{"compound": "CsSrBi", "space_group": "P4/nmm", "method": "r2SCAN+rVV10", "ΔEf [eV atom⁻¹]": -0.91}
{"compound": "Rb3Cs", "space_group": "No. 225", "method": "PET-OMAD-S (machine-learned potential)", "ΔEf [eV atom⁻¹]": 0.00}
{"compound": "Fe2O3", "space_group": "No. 36", "method": "r2SCAN+U", "ΔEf [eV atom⁻¹]": -1.56, "experimental value": "Fe2O3 (α, R-3c): formation enthalpy -824.25 kJ/mol, or -1.7086 eV/atom (298 K)"}
{"compound": "MgGa2O4", "space_group": "R3m", "method": "DFT-r2SCAN", "ΔEf [eV atom⁻¹]": -2.36}
{"compound": "GaSeBr", "space_group": "Pmn21", "method": "HSE06+D3", "ΔEf [eV atom⁻¹]": -0.82}
{"compound": "HfNi3Au2", "space_group": "Pmn21", "method": "DFT-r2SCAN", "ΔEf [eV atom⁻¹]": -0.36}
{"compound": "CsAgMoO4", "space_group": "I-4", "method": "DFT-r2SCAN", "ΔEf [eV atom⁻¹]": -1.79}
{"compound": "Ca2Pt3Ge", "space_group": "R-3m", "method": "DFT-r2SCAN", "ΔEf [eV atom⁻¹]": -1.01}
{"compound": "Pb3Pd", "space_group": "No. 64", "method": "r2SCAN+rVV10", "ΔEf [eV atom⁻¹]": -0.18}
{"compound": "Zr2SrLiF11", "space_group": "No. 12", "method": "DFT-r2SCAN", "ΔEf [eV atom⁻¹]": -3.96}
{"compound": "Hf3Pd2", "space_group": "I4/mmm", "method": "DFT-r2SCAN", "ΔEf [eV atom⁻¹]": -0.53}
{"compound": "CoThB4", "space_group": "No. 65", "method": "DFT-r2SCAN", "ΔEf [eV atom⁻¹]": -0.50}
{"compound": "CaCo2MnO6", "space_group": "Cmcm", "method": "r2SCAN+U", "ΔEf [eV atom⁻¹]": -1.91}
{"compound": "Zn8AgMo", "space_group": "No. 164", "method": "DFT-r2SCAN", "ΔEf [eV atom⁻¹]": 0.01}
{"compound": "Sn2CuSr", "space_group": "No. 63", "method": "DFT-PBE", "ΔEf [eV atom⁻¹]": -0.42}
{"compound": "Cd3AgK2As3", "space_group": "No. 129", "method": "DFT-r2SCAN", "ΔEf [eV atom⁻¹]": -0.38}
{"compound": "P8Cl", "space_group": "No. 12", "method": "r2SCAN+rVV10", "ΔEf [eV atom⁻¹]": -0.11}
{"compound": "Mo3MgN4", "space_group": "No. 166", "method": "DFT-r2SCAN", "ΔEf [eV atom⁻¹]": -0.77}
{"compound": "Cr3RbAs3", "space_group": "No. 11", "method": "DFT-r2SCAN", "ΔEf [eV atom⁻¹]": -0.31}
{"compound": "Cd3ZnHg2SSe5", "space_group": "No. 156", "method": "RPBE", "ΔEf [eV atom⁻¹]": -0.53}
{"compound": "Pb2LiCs", "space_group": "No. 227", "method": "DFT-r2SCAN", "ΔEf [eV atom⁻¹]": -0.35}
{"compound": "atokite (SnPd3)", "method": "DFT (LDA)", "ΔEf [eV atom⁻¹]": -0.54}
{"compound": "Cs3PoBr", "space_group": "No. 156", "method": "r2SCAN+rVV10", "ΔEf [eV atom⁻¹]": -1.44}
{"compound": "Tl4BSe2SCl", "space_group": "Cm", "method": "DFT-r2SCAN", "ΔEf [eV atom⁻¹]": -0.57}
{"compound": "WVMn2O6", "space_group": "No. 1", "method": "r2SCAN+U", "ΔEf [eV atom⁻¹]": -2.18}
{"compound": "K2Ni3S4", "space_group": "Fddd", "method": "DFT-r2SCAN", "ΔEf [eV atom⁻¹]": -0.87}
{"compound": "GaRh2Na2As", "space_group": "No. 99", "method": "DFT-r2SCAN", "ΔEf [eV atom⁻¹]": -0.57}
{"compound": "Cu2Sr", "space_group": "No. 191", "method": "r2SCAN+rVV10", "ΔEf [eV atom⁻¹]": -0.01}
{"compound": "Cs2SrBr2Cl2", "space_group": "I4/mmm", "method": "r2SCAN+rVV10", "ΔEf [eV atom⁻¹]": -2.41}
{"compound": "NaBa2O", "space_group": "Cmme", "method": "DFT-r2SCAN", "ΔEf [eV atom⁻¹]": -1.43}
{"compound": "CaGeP2", "space_group": "No. 122", "method": "DFT-r2SCAN", "ΔEf [eV atom⁻¹]": -0.64}
{"compound": "ZnNiLaSi2", "space_group": "No. 119", "method": "DFT-r2SCAN", "ΔEf [eV atom⁻¹]": -0.67}